Computed values

SnCd4Sb (space group P4/mmm) by vdW-DF2 -> formation enthalpy 0.0 eV/atom